## non-crystalline Ge₀.₅₄Si₀.₂₆Ti₀.₂O₂
r2SCAN+rVV10 results
remark: a learned potential made the glass
specific heat capacity in the harmonic approximation at 500 K: 0.711 J/g·K
specific heat capacity in the harmonic approximation at 600 K: 0.746 J/g·K

## Zn₂LuNaF₈ (I422)
r2SCAN meta-GGA results
number of 2p electrons per fluorine atom in filled states: 5.7
occupied F 2p band center relative to the valence band maximum: -2.63 eV

## Mo0.75W0.25S2 on HfS2
r2SCAN+rVV10 results
binding energy between the layers: 15.86 meV/Å²
interlayer distance: 3.325 Å
dipole-induced potential step at the interface: -0.027 eV

## CaIrO3-type Al₂O₃ (Cmcm)
r2SCAN meta-GGA results
average Bader charge of Al: 2.59 e
average Bader charge of O: -1.73 e

## NH4Ge3O4(BO4) (P-1), electrons
HSE06 + spin-orbit coupling results
maximum power factor per unit relaxation time (PF/τ) at 300 K: 2.9 ×10¹⁰ W/(m K² s)
maximum power factor per unit relaxation time (PF/τ) at 600 K: 7.9 ×10¹⁰ W/(m K² s)
maximum power factor per unit relaxation time (PF/τ) at 900 K: 14 ×10¹⁰ W/(m K² s)

## Ti5S8 (Pm)
r2SCAN+rVV10 results
Ti 3d partial density of states at the Fermi level per eV per Ti atom: 0.97
S 3p partial density of states at the Fermi level per eV per S atom: 0.11

## Pb₂As₃O₆Br (P2₁/m), holes
r2SCAN + spin-orbit coupling results
thermoelectric power at 900 K and a carrier density of 1e+18 cm⁻³: 773 μV/K
thermoelectric power at 900 K and a carrier density of 1e+19 cm⁻³: 575 μV/K
thermoelectric power at 900 K and a carrier density of 1e+20 cm⁻³: 377 μV/K
thermoelectric power at 900 K and a carrier density of 1e+21 cm⁻³: 186 μV/K

## YKCl₄ (P2/c)
r2SCAN+rVV10 results
m_e*: 5.80 m₀

## Ga4NP2As (P3m1), (11-20) surface, 9.3 Å film
DFT-LDA results
remark: doubtful: the cells may differ in a second way, such as a distortion that only some of them made, so their differences needn't come from the stated change
surface electron affinity χ: 4.20 eV

## PuPt5 (F-43m), Pd substituting for Pt (6-fold site), 1 in 20
DFT (PBEsol) results
remark: not the ground state
density of states within about 0.4 eV of the Fermi energy: 1.734 states/eV per atom
DOS spin polarization near E_F: 62.04 %
net spin magnetisation per cell: 15.2 μB
maximum atom-resolved spin moment: 4.557 μB

## InY₃S₂ (P6₃/mmc)
r2SCAN meta-GGA results
bulk modulus B: 80 GPa

## SnCdCu₂Se₂S₂ (Fmm2), F-on-S substitution (F_S), in the growth that favours it most
r2SCAN with HSE06 band edges results
remark: further charges may be stable
E_f(q = +1, E_F = E_VBM): 0.55 eV
E_f(q = -1, E_F = E_VBM): 2.16 eV